When ZrS2 (space group P-3m1) is calculated with HSE06+D3, the magnetic moment is 0.00 μ_B/atom.
We ran r2SCAN meta-GGA on Ir-193 Mossbauer data on Rb3Sr3IrO8 (space group R-3m) and found that its δIS (Ir, rel. to Ir metal) is 1.18 mm/s.
When Sr2Pd4Al3 (space group Cmce) is calculated with r2SCAN meta-GGA, the ρλ figure of merit along the worst transport axis is 26.6 ×10⁻¹⁶ Ω m².
When CuZr2 (space group C2/m) (at 5 GPa) is calculated with GGA-PBEsol, the lowest Γ-point phonon frequency excluding acoustic modes (imaginary reported as negative) is 94.64 cm⁻¹.
We ran r2SCAN with HSE06 band edges on a Vac_Al center in In2AlN3 (space group Cmc21) (in equilibrium with the phases into which the crystal would decompose) (remark: further charges may be stable) and found that its defect formation energy of the +3 charge state for EF at the valence band edge is 1.95 eV, its defect formation energy of the +2 charge state for EF at the valence band edge is 3.06 eV, its defect formation energy of the +1 charge state for EF at the valence band edge is 4.56 eV, its defect formation energy of the -1 charge state for EF at the valence band edge is 8.50 eV, its defect formation energy of the -2 charge state for EF at the valence band edge is 10.56 eV and its defect formation energy of the -3 charge state for EF at the valence band edge is 13.08 eV.
We ran r2SCAN + SOC on valence-band holes in SrCa5S6 (space group C2/m) and found that its maximum PF/τ at 300 K with a Seebeck coefficient of at least 100 μV/K in magnitude is 9.1 ×10¹⁰ W/(m K² s).
We ran r2SCAN meta-GGA on RhPtZnAl (space group P4mm) and found that its density of states at the Fermi level with spin-orbit coupling is 0.28 per eV per atom and its E_coh (SOC) is 4.71 eV atom⁻¹.
We ran r2SCAN meta-GGA on Sr2RuCu3Ge4 (space group P-4m2) and found that its compression modulus is 85 GPa.
When Pd3In (space group P63/mmc) is calculated with GGA-PBEsol, the lowest Γ-point phonon frequency excluding acoustic modes (imaginary reported as negative) is 47.50 cm⁻¹, the 300 K lattice-scattering resistivity in the basal plane is 25.46 μΩ·cm, the phonon-limited electrical resistivity ρc at 300 K is 15.19 μΩ·cm, the electron-phonon coupling parameter is 0.300 and the electronic MFP λe (T = 300 K) is 9.650 nm.
We ran GGA-PBEsol on ZrNb2N (space group P4/nmm) (remark: doubtful: the average over energy may be far from the value at the Fermi level itself, and can even change the other way) and found that its DOS within ~0.2 eV of EF is 0.740 states/eV per atom.
We ran r2SCAN + SOC on RbInSb (space group C2/m) and found that its spin splitting ΔEVB is 0.00 meV, its valence-band spin-splitting coefficient α is 0.00 eV Å, its CB spin splitting is 0.00 meV and its SOC-induced spin-splitting parameter α (conduction band) is 0.00 eV Å.
When InAlNbSe5 (space group C2) is calculated with r2SCAN+rVV10, the theoretical density is 5.14 g/cm^3, the ΔE vs. competing phases is 37 meV per atom, the cohesive energy is 4.20 eV atom⁻¹ and the DOS at EF is 0.21 per eV per atom.
We ran HSE06 hybrid DFT on TiNb5In2 (space group I4/mmm) and found that its C33 is 185.1 GPa, its C44 is 72.64 GPa, its polycrystalline Poisson's ratio ν (Hill average) is 0.310, its isotropic aggregate VP is 5.296 km s⁻¹, its shear sound speed (polycrystalline) is 2.781 km s⁻¹ and its Debye temperature ΘD from the average sound velocity is 350.1 K.
When perovskite GdMnO3 is calculated with r2SCAN+U, the electric field gradient Vzz at Gd is -11.9 ×10²¹ V/m², the asymmetry parameter η of the Gd EFG tensor is 0.28, the modulus of the gadolinium nuclear quadrupole coupling e²Qq/h is 366 MHz, the highest NQR transition frequency for Gd is 185 MHz, the electric field gradient Vzz at Mn is -0.88 ×10²¹ V/m² and the asymmetry parameter η of the Mn EFG tensor is 0.45.
When ilmenite-type MgGeO3 (10-11) (16.4 Å film) is calculated with GGA-PBEsol, the surface ionisation energy is 5.93 eV.
We ran r2SCAN meta-GGA on Mn2FeRu5 (space group Amm2) and found that its largest site-resolved magnetic moment is 3.37 μ_B, its magnetization is 0.11 T, its magnitude of the spin polarisation of the Fermi-level density of states is 3 % and its E(lowest non-FM order) − E(FM) is -200 meV per magnetic atom.
We ran r2SCAN meta-GGA on Ba2ZrNbO6 (space group Fm-3m) and found that its volume per atom is 14.3 A^3/atom.
We ran r2SCAN+rVV10 on C5H18CeClO10 (space group P-1) and found that its average QTAIM charge of Ce is 2.33 e, its average QTAIM charge of H is 0.43 e, its average QTAIM charge of C is 0.68 e, its average QTAIM charge of O is -1.27 e and its average QTAIM charge of Cl is -0.75 e.
We ran optB88-vdW on half-Heusler NbIrGe and found that its lowest Γ-point phonon frequency excluding acoustic modes (imaginary reported as negative) is 206.7 cm⁻¹.
We ran G₀W₀@r2SCAN on Ba2CdTaO6 (space group Fm-3m) and found that its G0W0/r2SCAN relative band narrowing at EF is -1 %, its G0W0 occupied bandwidth (r2SCAN starting point) is 5.31 eV and its quasiparticle renormalization factor Z at EF from G₀W₀ on top of r²SCAN is 0.54.
We ran r2SCAN meta-GGA on Zr5ZnSb3 (space group P63/mcm) and found that its average linear coefficient of thermal expansion (CTE) at 100 K is 6.4 ×10⁻⁶ K⁻¹, its average linear coefficient of thermal expansion (CTE) at 200 K is 8.6 ×10⁻⁶ K⁻¹, its average linear coefficient of thermal expansion (CTE) at 300 K is 9.2 ×10⁻⁶ K⁻¹, its average linear coefficient of thermal expansion (CTE) at 400 K is 9.4 ×10⁻⁶ K⁻¹, its average linear coefficient of thermal expansion (CTE) at 500 K is 9.5 ×10⁻⁶ K⁻¹ and its average linear coefficient of thermal expansion (CTE) at 700 K is 9.7 ×10⁻⁶ K⁻¹.
When Pt3Cu (space group P63/mmc) is calculated with GGA-PBEsol, the DOS within ~0.2 eV of EF is 0.923 states/eV per atom.
When electrons in MgHg4S5 (space group I-4m2) is calculated with r2SCAN + SOC (remark: The undoped crystal's own electrons and holes change the coefficient by 10 μV/K or more up to 10¹⁸ per cm³ at 600 K and up to 10¹⁸ at 900 K, and the second set's often at heavier doping and lower temperature too. Those values hang on the gap, and on giving electrons and holes the same relaxation time. r2SCAN usually makes a gap too narrow), the Seebeck coefficient (1e+18 cm⁻³ doping, 600 K) is -249 μV K⁻¹, the Seebeck coefficient (1e+19 cm⁻³ doping, 600 K) is -117 μV K⁻¹ and the Seebeck coefficient (1e+20 cm⁻³ doping, 600 K) is -42 μV K⁻¹.
When Hf2TiRh (space group P4/mmm) is calculated with r2SCAN meta-GGA, the theoretical density is 11.55 g/cm^3, the average nearest-neighbor distance ⟨dNN⟩ is 2.843 Å, the cell length a is 3.252 Å, the c-axis length is 6.900 Å and the average of the 14 shortest interatomic distances from the Ti site is 3.103 Å.